Simulation summary

Formula & Space group & Method & Remark & Magnetic moment [μB/formula unit] \\
\hline
orthorhombic GdScO$_3$ & - & vdW-DF2 & in its own antiferromagnetic order & 0.00 \\
Tl$_2$MnF$_5$ & P4/mmm & HSE06 & other calculations of this phase find no net moment & 4.0 \\
ZrSiTe & P4/nmm & r2SCAN+rVV10 & - & 0.00 \\
IrPtAl2 & P4/mmm & r2SCAN & - & 0.00 \\